First-principles data

LaLuCu2O6 in R32 was studied in PBEsol+DMFT, where its largest lasting magnetic moment of any d shell in the paramagnetic regime equals 0.105 μB, its maximum instantaneous local moment of a d shell equals 0.943 μB and its mass enhancement factor equals 1.318. Within SevenNet-0 (machine-learned potential), Ti3Ru2NiGa2Al in No. 38 is found to have a Hill shear modulus of 29.65 GPa, a Young's modulus (Voigt–Reuss–Hill average) of 83.49 GPa, a VRH Poisson's ratio of 0.408, a longitudinal wave speed cL in a polycrystal of 5.181 km/s, a polycrystalline transverse sound velocity of 2.042 km/s and an elastic-constant Debye temperature TD of 280.5 K. Li2Mg6Au in P-3m1 was studied in r²SCAN, where its optical reflectivity R at 450 nm equals 75 %, its optical reflectivity R at 550 nm equals 76 %, its optical reflectivity R at 633 nm equals 77 % and its optical reflectivity R at 650 nm equals 77 %. Within r²SCAN, Ti4WIr in No. 164 is found to have a real part of the dielectric function at 633 nm of -0.13 and an imaginary part of the dielectric function at 633 nm of 30. CaH2 (calcium hydride) in No. 225 was studied in LDA, where its R at 589 nm equals 14.68 %, its real part of the complex refractive index at 589 nm equals 2.242, its extinction coefficient at 589 nm equals 0.002, its real part of the complex refractive index at 193 nm equals 1.660 and its extinction coefficient at 193 nm equals 1.179. Within r2SCAN+rVV10, C4H7NO2S in No. 19 is found to have an E_form of -0.38 eV atom⁻¹. The La-La pair (La_Hf–La_Hf) in ordered Hf0.5Zr0.5O2 in No. 7 (ordered alloy structure) was studied in PBE0 (remark: the host may rearrange around La_Hf–La_Hf(+2); the host may rearrange around La_Hf–La_Hf(0); La_Hf–La_Hf can rearrange into a lower defect), where its (+2/0) charge transition level above the VBM equals 0.92 eV. LaPd4In2 in No. 139 was studied in r²SCAN, where its volume equals 19.3 A^3/atom. Ru substituting for Ti (7-fold site) in Ti5Se4 in I4/m (1 in 15) was studied in PBEsol, where its substitution energy equals 1.54 eV. NaSn2SbBr8 in P2/m was studied in r2SCAN+rVV10, where its valence-band separation Ev1 − Ev2 equals 0.79 eV. Within r²SCAN, Ti12CrAl3 in No. 187 is found to have a maximum magnetic moment on an individual atom of 3.10 μB, a μ_0M_s of 0.00 T, an absolute DOS spin polarization at EF of 0.00 % and an energy change from FM to the most stable non-FM ordering of -29.5 meV per magnetic atom. Within r2SCAN+rVV10 and r2SCAN, CaNb2F12 in C2 is found to have a ⟨ħω_LO⟩ of 50 meV. Li3AgNp2S6 in No. 12 was studied in r2SCAN shifted to the HSE06 gap, where its computed absorption threshold measured from the band-gap energy equals 0.10 eV, its absorption threshold for vertical transitions at α = 10 μm⁻¹ equals 1.73 eV, its α at 589 nm (direct transitions only) equals 13 per μm and its ideal PCE at 0.5 μm absorber thickness (direct transitions only) equals 30.1 %. Within MACE-MPA-0+D3(BJ) (machine-learned potential), InAl2B2N5 in No. 44 (-3% strain applied along the [001] axis) (remark: without LO-TO splitting) is found to have a top zone-centre optical mode of 901 cm^-1. Within r²SCAN, luzonite-type In0.25Ga0.75P (300 K) is found to have a κ_lat of 61 W/(m K), an isotopically pure lattice thermal conductivity of 64 W/(m K), a phonon thermal conductivity κph in grains of size 100 nm of 14 W/(m K), a lattice thermal diffusivity (D_lat) of 36 mm²/s, a volumetric heat capacity at constant volume of 1.69 MJ/(m³ K) and a heat-capacity-weighted relative anharmonic linewidth (% of phonon frequency) of 0.46. Within r²SCAN, ScTiAg4Al2 in No. 123 is found to have a DOS(EF) of 0.30 per eV per atom. TlMgCuS2 in No. 13 (at a pressure of 1.5 GPa) was studied in PET-OMAD-S (machine-learned potential), where its lowest zone-center optical phonon frequency (negative if imaginary) equals -39.33 cm^-1. Holes in Na2SrMg(PO4)2 in C2/c was studied in r2SCAN with spin–orbit coupling (remark: The holes are so heavy that they may hop rather than move in bands, which the calculation assumes), where its maximum S²σ/τ at 900 K equals 17 ×10¹⁰ W/(m K² s). Within r²SCAN, La3Ag4In7 in C2/m is found to have an Ag–In nearest-neighbor distance of 2.74 Å, a La–In nearest-neighbor distance of 3.37 Å and a La–Ag nearest-neighbor distance of 3.38 Å. Interstitial O in ZrTiO4 in P2/c (in the growth that favours it most) was studied in r2SCAN with HSE06 band edges (remark: further charges may be stable), where its formation energy at the VBM for charge state +1 equals 2.05 eV, its formation energy at the VBM for charge state 0 equals 2.97 eV, its formation energy at the VBM for charge state -1 equals 5.65 eV and its formation energy at the VBM for charge state -2 equals 7.61 eV. CrTiCl6 in No. 15 was studied in HSE06, where its maximum magnitude of the atomic-sphere moment μ(Cr) equals 2.77 μB and its maximum magnitude of the atomic-sphere moment μ(Ti) equals 0.82 μB. Within HSE06, FrCmPo2 in No. 166 is found to have a computed Eg (direct) of 1.81 eV. Within r2SCAN+U, Rb2ZnMnF6 in No. 225 is found to have a Néel temperature TN of 1.7 K, a magnetic transition temperature (MFA) of 4.8 K, a paramagnetic Curie–Weiss temperature of -14 K, a magnon bandwidth of 0.97 meV, a fastest spin-wave speed of 0.61 km/s and a lowest magnon propagation speed of 0.09 km/s. A Ta interstitial in cubic scandia was studied in HSE06, where its (+2/+1) charge transition level above the VBM equals 3.93 eV, its (+2/+1) charge transition level below the CBM equals 1.78 eV, its (+1/0) charge transition level above the VBM equals 4.29 eV, its (+1/0) charge transition level below the CBM equals 1.42 eV, its (0/−1) charge transition level above the VBM equals 5.14 eV and its (0/−1) charge transition level below the CBM equals 0.57 eV.